Simulation summary

Sr5Au4 [P21/c] was studied in PBEsol, where its magnetic moment equals 0.00 μB per atom. Within r2SCAN+rVV10, Tl3O2 [P-3m1] (remark: the magnetic order is undecided) is found to have a magnetic moment of 0.06 μB per atom.